First-principles data

Calculations on Cs2DyTmSe4 (space group P2/m) with r2SCAN+rVV10 yield a m_e*[010] of 0.41 m_e, a m_e*[100] of 0.43 m_e and a m_e* (⊥ ab) of 0.55 m_e. Calculations on Ac2PaPuN6 (space group P2_1/c) with r2SCAN yield a m_e*[010] of 3.0 m_e, a m_n* at 20° to the bc-plane normal of 3.1 m_e and a conduction-band effective mass along the [10−1] axis of 15 m_e.